DFT results

PBEsol predicts that BaPdO₃ (space group P6₃/mmc) has an electron band mass of 0.96 m_e.
r2SCAN with HSE06 band edges predicts that a Rh/GaSb (100) Schottky junction (remark: this method failed a lab check: a barrier's change between two contacts on one III–V crystal; this method failed a lab check: a barrier's change between two nitrides or other such compounds on Si or Ge) has a Schottky barrier height for electrons of 0.431 eV and a Schottky barrier height for holes of 0.106 eV.